According to r2SCAN, MgIr2Sn (space group P4/mmm) has an energy above the convex hull of 108 meV atom⁻¹, an E_coh of 5.08 eV per atom, a DOS at E_F of 0.50 per eV per atom, a Sommerfeld constant without mass enhancement of 4.72 mJ/(mol K²), a density of 13.83 g/cc and a formation enthalpy with spin-orbit coupling of -0.247 eV per atom.

At the PBEsol+DMFT level, MoP2 (space group Cmc21) shows an electronic specific heat coefficient of 1.416 mJ/(mol K²).

At the r2SCAN level, SrCuAgAs2 (space group P4/nmm) shows an energy above the convex hull of 78 meV atom⁻¹, an E_coh of 3.37 eV per atom, a DOS at E_F of 0.27 per eV per atom, a Sommerfeld constant without mass enhancement of 3.15 mJ/(mol K²) and a density of 6.62 g/cc.

According to r2SCAN, BaCuZn3 (space group Cmcm) has an energy above the convex hull of 79 meV atom⁻¹, an E_coh of 2.20 eV per atom, a DOS at E_F of 0.59 per eV per atom, a Sommerfeld constant without mass enhancement of 6.95 mJ/(mol K²) and a density of 6.68 g/cc.

At the PBEsol level, TiCu2 (space group P6/mmm) shows a S(298.15 K) of 92.16 J/(mol K).

According to r2SCAN, PdAl2 (space group Pnma) has an energy above the convex hull of 51 meV atom⁻¹, an E_coh of 4.38 eV per atom, a DOS at E_F of 0.23 per eV per atom, a Sommerfeld constant without mass enhancement of 1.62 mJ/(mol K²) and a density of 5.94 g/cc.

At the r2SCAN, harmonic, at constant volume level, Ni3Ge2 (space group Pmmn) shows a harmonic heat capacity C_V at 298 K (r2SCAN) of 116.5 J/(mol K).

At the PBEsol+DMFT level, Zr2IrRh3 (space group R-3m) shows an electronic specific heat coefficient of 15.138 mJ/(mol K²).

According to r2SCAN+U, quadruple perovskite LaCu3Fe4O12 has a Cv (T = 50 K) of 36 J/(mol K), a Cv (T = 100 K) of 134 J/(mol K), a Cv (T = 200 K) of 298 J/(mol K), a Cv (T = 298 K) of 382 J/(mol K), a Cv (T = 600 K) of 464 J/(mol K) and a Cv (T = 1000 K) of 486 J/(mol K).

At the PBEsol level, BeCuGaSe3 (space group Cm) shows a softest optical mode frequency at q = 0 (negative if unstable) of 65.77 cm-1, a direction-averaged CLTE at 300 K of 7.593 ×10⁻⁶ K⁻¹, a heat-capacity-weighted average of the mode Grüneisen parameters at 300 K of 0.890, a heat capacity at 300 K under constant pressure of 135.42 J/(mol K) and a S(298.15 K) of 189.54 J/(mol K).

At the PBEsol+DMFT level, Ru3CuAl4 (space group Pmmm) shows an electronic specific heat coefficient of 4.544 mJ/(mol K²).

At the PET-MAD, harmonic, at constant volume, on a structure that the potential relaxed and DFT didn't level, Al4O5 (space group P21/c) shows a lattice specific heat C_v at 298 K (harmonic phonons, ML potential) of 148.5 J/(mol K).